Computed values

With DFT-r2SCAN, we obtain for YP3O9 (Cc, monoclinic) an E_form of -2.72 eV per atom.
Calculations on C12H20Cl2PtS2 (P21/c, monoclinic) with r²SCAN+rVV10 yield an E_form of -0.19 eV per atom.
With RPA@r²SCAN, we obtain for ScNiAs (scandium nickel arsenide) (F-43m, cubic) an E_form of -1.04 eV per atom.
With DFT-r2SCAN, we obtain for intermetallic La3Co2Ni7 (R-3m, rhombohedral) an E_form of -0.17 eV per atom.
With SCAN, we obtain for HfPtPd2 (P4/mmm) an E_form of -1.08 eV per atom.
With DFT (LDA), we obtain for Ni2HfGe2 (nickel hafnium germanide) (I4/mmm, tetragonal) (remark: doubtful: it includes the strain energy of another functional's geometry) an E_form of -0.51 eV per atom.
With PET-OMat-S (machine-learned potential), we obtain for In3Al3P4As2 (P3m1, trigonal) an E_form of -0.36 eV per atom.
Calculations on Na2SnGeBr6 (R3, rhombohedral) with DFT-r2SCAN yield an E_form of -1.24 eV per atom.
With DFT-PBEsol, we obtain for intermetallic Mn3Pb (Pm-3m, cubic) (remark: not the ground state) an E_form of 0.51 eV per atom.
Calculations on IrTeF7 (P1) with r²SCAN+rVV10 yield an E_form of -1.92 eV per atom.
With r²SCAN+rVV10, we obtain for OsTe2Cl12 (P-1) an E_form of -0.76 eV per atom.
Calculations on NbSn3Se7Te (P3m1, trigonal) with DFT-r2SCAN (remark: doubtful: it includes the strain energy of another functional's geometry) yield an E_form of -0.28 eV per atom.
Calculations on Nd2Ru2O7 (Fd-3m) with DFT-r2SCAN yield an E_form of -2.35 eV per atom.
Calculations on Cd6S5Se (P31m, trigonal) with DFT-PBEsol yield an E_form of -0.63 eV per atom.
Calculations on MgV2S3 (magnesium vanadium sulfide) (P63/mmc, hexagonal) with DFT-r2SCAN yield an E_form of -1.40 eV per atom.
With DFT-r2SCAN, we obtain for intermetallic YScIn2 (Pmmm, orthorhombic) an E_form of -0.57 eV per atom.
Calculations on ordered In0.5Al1.5O3 (P-1, triclinic) with DFT-r2SCAN yield an E_form of -2.87 eV per atom.
Calculations on Ta3SiN4 (Pm-3m) with DFT-r2SCAN yield an E_form of -0.53 eV per atom.
Calculations on CoGa2 (P4/mmm) with DFT-r2SCAN yield an E_form of -0.20 eV per atom.
Calculations on Ti4CrC2N3 (I4mm, tetragonal) with MACE-MPA-0 (machine-learned potential) (remark: not the ground state) yield an E_form of -1.23 eV per atom.
With DFT-r2SCAN, we obtain for LaZrNi8B2 (P6/mmm) an E_form of -0.42 eV per atom.
Calculations on Ti5Nb4Ir (P4/mmm) with DFT-r2SCAN yield an E_form of -0.15 eV per atom.
With DFT-r2SCAN, we obtain for intermetallic Fe5CoRh2 (I4/mmm, tetragonal) an E_form of -0.20 eV per atom.
With DFT-r2SCAN, we obtain for PdSn3 (Cmcm) an E_form of -0.10 eV per atom.
Calculations on V3GaN (Pm-3m) with DFT-r2SCAN yield an E_form of -0.70 eV per atom.
With DFT-r2SCAN, we obtain for YCoZn4 (F-43m) an E_form of -0.18 eV per atom.
Calculations on MnTa2Si4N9 (P3m1, trigonal) with DFT-r2SCAN yield an E_form of -1.10 eV per atom.
With r²SCAN+rVV10, we obtain for C7H10BrNO4S (P-1) an E_form of -0.45 eV per atom.
Calculations on Sn4S6TeSe (Pm) with HSE06+D3(BJ) yield an E_form of -0.51 eV per atom.
Calculations on Ir2NiSi (iridium nickel silicide) (I4/mcm, tetragonal) with DFT-r2SCAN yield an E_form of -0.43 eV per atom.
Calculations on AlB2-type VB2 with SCAN yield an E_form of -0.74 eV per atom. When it is measured, the formation enthalpy is -203.67 kJ/mol (298 K).
With PBE+D3, we obtain for niter (KNO3) an E_form of -1.08 eV per atom. In the lab, it shows a formation enthalpy of -492.5 kJ/mol (298 K).